the La-Rh-Zn compound La2RhZn6 in P-3m1, no. 164 was studied in r²SCAN, where its La 5d projected DOS at the Fermi level (states/eV per La atom) equals 1.31, its La 4f projected DOS at the Fermi level (states/eV per La atom) equals 0.12, its Rh 4d projected DOS at the Fermi level (states/eV per Rh atom) equals 0.43 and its Zn 3d projected DOS at the Fermi level (states/eV per Zn atom) equals 0.012.
Within r²SCAN, CaFeB4 (calcium iron boride) in Cmmm, no. 65 is found to have a C11 of 426 GPa, a C12 of 64.0 GPa, a C13 of 71.0 GPa, a C22 of 464 GPa, a C23 of 64.2 GPa and a C33 of 347 GPa.
Within r²SCAN+U, Tl4Mg3MnF12 in Im-3m is found to have a formation energy from the elements of -2.96 eV/atom.
NbTe4 (niobium tetratelluride) in P4/mcc, no. 124 (+1.5% [001] uniaxial strain) was studied in TM, where its E_strained − E_unstrained equals 1.531 meV/atom and its σ (uniaxial, tension positive) equals 1.268 GPa.
Within r²SCAN, the Y-Co-Zn compound Y3CoZn in P-1, no. 2 is found to have a largest magnetic moment from the spin density integrated over an atomic sphere of 1.31 Bohr magnetons.
the Sr-Pd-Ga-Al compound SrPdGaAl in R3m, no. 160 was studied in r²SCAN, where its number of 4d electrons per palladium atom in filled states equals 9.3, its band center ε_4d − E_F of occupied Pd states equals -3.54 eV, its number of 4s electrons per gallium atom in filled states equals 1.2, its band center ε_4s − E_F of occupied Ga states equals -6.40 eV, its number of 4p electrons per gallium atom in filled states equals 2.5 and its band center ε_4p − E_F of occupied Ga states equals -2.52 eV.
Within the study of adsorption in HSE06+D4 (starting from r²SCAN's structures), the (0001) facet of CaZrO3 (calcium zirconate) in R-3, no. 148 is found to have a fluorine adsorption energy E_ads at the HSE06-D4 level of 1.58 eV.
TiSnO4 (titanium tin oxide) in I-4m2, no. 119 was studied in r²SCAN, where its Ti RMS displacement per axis at 0 K equals 0.040 Å, its Sn RMS displacement per axis at 0 K equals 0.030 Å and its O RMS displacement per axis at 0 K equals 0.057 Å.
Cr5ZnN2 in C2/m (double counting: following, bands: r2scan, kelvin: 600) was studied in r²SCAN+DMFT at 600 K, where its magnetic-ion contribution to the states at the poorer edge of the DMFT gap (0 if there is no gap or a wide band sets it) equals 0.00 %.
Within r²SCAN+rVV10, amorphous Ta50Y50 oxide (remark: a learned potential made the glass; this method failed its lab check; its conductivities tend to be low) is found to have an Allen-Feldman thermal conductivity at 300 K of 0.776 W/(m K) and a thermal diffusivity D at T = 300 K of 0.330 mm²/s.
NbMo3CN3 in P3m1 (+0.8% biaxial strain in the (0001) plane) was studied in r²SCAN, where its computed bandgap energy equals 0.00 eV.
Within r²SCAN+rVV10, C18H15F3O2S2 in P-1, no. 2 is found to have a hull distance of 206 meV/atom, an atomisation energy per atom of 4.99 eV/atom and a density of 1.57 g/cm3.
Pnma CaTiO3(100) on Fm-3m GeTe(110) was studied in r²SCAN+rVV10 with HSE06 band edges, where its VBO (film relative to the substrate) equals -3.75 eV and its CBO (film relative to the substrate) equals -0.106 eV.
Within r²SCAN, the (010) facet of Ni3Sn2Sb2 (nickel tin antimonide) in Cm, no. 8 (10.1 Å thick) is found to have a surface energy σ of 0.93 J m⁻².
Within r²SCAN, Pd6B in C2/c is found to have a C44 of 38.7 GPa, a C55 of 40.3 GPa, a C66 of 42.9 GPa, a C15 of -11.0 GPa, a C25 of 12.6 GPa and a C35 of 1.3 GPa.
crystalline Al3Tc on amorphous ZrO2 was studied in r²SCAN (remark: a learned potential made the glass), where its electrode work function (WF) after interface cleavage equals 4.284 eV and its W_sep (unrelaxed) equals 2.459 J m⁻².
Within mBJ, MgMnO2 (magnesium manganese oxide) in P21/m, no. 11 is found to have a maximum local spin moment of 4.467 Bohr magnetons.
α-cobalt in P63/mmc, no. 194 was studied in r²SCAN with spin–orbit coupling, where its magnetocrystalline anisotropy energy per unit volume equals 0.58 MJ/m³, its magnetocrystalline anisotropy energy equals 0.038 meV per magnetic atom, its hardness parameter κ equals 0.45, its upper bound on (BH)_max equals 693 kJ/m³ and its μ₀M_spin equals 1.90 T. Experiment gives Co (P63/mmc) a magnetic anisotropy constant of 0.41 MJ/m³ (hcp, K1, uniaxial) and a saturation magnetisation of 1.817 T (hcp).
Within r²SCAN+U, Sr2La2CoFeO8 in Pm, no. 6 is found to have an atomic volume of 13.4 A^3/atom.
CoFeSe2 in P-4m2 was studied in r²SCAN+rVV10, where its magnetic moment per atom equals 0.00 μB/atom.
Within r²SCAN, BaCe2MnN4 in Cmcm is found to have an electric field gradient (EFG) V_zz at barium nuclei of 10.3 ×10²¹ V/m², an EFG asymmetry parameter η at the Ba site of 0.67, an abs(C_Q) for Ba of 58.5 MHz, a maximum barium nuclear quadrupole resonance (NQR) frequency of 31.4 MHz, an electric field gradient (EFG) V_zz at manganese nuclei of 4.20 ×10²¹ V/m² and an EFG asymmetry parameter η at the Mn site of 0.20.
Within r²SCAN, CaRh3GaSi (calcium rhodium gallium silicide) in P-6m2, no. 187 is found to have a shear modulus μ of 73.6 GPa, a modulus of elasticity of 190 GPa, a ν of 0.29, a density of 7.44 g/cm3, a bulk modulus of elasticity of 148 GPa and a universal anisotropy factor A_U of 0.17.
W4Se5STe2 in P1, no. 1 was studied in rVV10 (remark: doubtful: it relaxed to a cell whose proportions differ from the given one's by over 8%), where its reciprocal of the direction-averaged inverse hole effective mass equals 0.995 mₑ, its shear modulus (VRH average) equals 30.12 GPa, its polycrystalline Young's modulus (Hill) equals 74.76 GPa, its highest phonon frequency at q = 0 for the cell used in the calculation equals 349.3 1/cm, its mixing energy relative to W2S3Te and W2Se3Te in the Cm structure equals 3.270 meV/atom and its Poisson's ratio ν_H in the Hill approximation equals 0.241.
Within r²SCAN+rVV10, WMo2Te6 (tungsten molybdenum telluride) in Cm, no. 8 is found to have a magnetic moment per atom of 0.00 μB/atom.
Within r²SCAN, SmCuOTe in P4/nmm, no. 129 is found to have an atomic volume of 19.3 A^3/atom.
Within r²SCAN, YCdInS4 (yttrium cadmium indium sulfide) in Imma, no. 74 is found to have a hull distance of 31 meV/atom, an atomisation energy per atom of 4.13 eV/atom and a density of 4.32 g/cm3.
Within r²SCAN+D4, W10O29 (tungsten oxide) in P2/m, no. 10 is found to have a μ_spin(W) of 0.00 Bohr magnetons.
SrNiPdAs2 (strontium nickel palladium arsenide) in I4/mmm, no. 139 was studied in r²SCAN, where its density of states at the Fermi energy equals 0.45 per eV per atom.
Cr(Ga) in Ga3Al2P3S3 in Pmm2, no. 25 (Wyck. 2h, x/a = 0.5, y/b = 0.17, z/c = 0.49) was studied in r²SCAN with HSE06 band edges, where its emission linewidth at 300 K for hole capture by the -1 charge state equals 0.30 eV.
the Mg-Ta-Co compound MgTaCo2 in P4/mmm, no. 123 was studied in HSE06 (remark: doubtful), where its atomic volume equals 15.1 A^3/atom.
Within HSE06 with spin–orbit coupling, PbSe in Cmcm is found to have an intrinsic σ/τ at 600 K of 0.0021 ×10¹⁸ per Ω m s and an intrinsic σ/τ at 900 K of 0.075 ×10¹⁸ per Ω m s.
Al2WO6 (aluminum tungsten oxide) in P-31m, no. 162 (5 GPa) was studied in r²SCAN, where its min. optical phonon freq. at Γ (imag. as negative) equals 271.7 1/cm, its directionally averaged lattice thermal conductivity κ_L at 300 K equals 28.58 W/(m K), its lattice contribution to the thermal conductivity normal to the c axis at 300 K equals 26.91 W/(m K), its lattice thermal conductivity in the c direction at 300 K equals 31.92 W/(m K) and its mean κ_lat of the monoisotopic crystal at T = 300 K equals 28.94 W/(m K).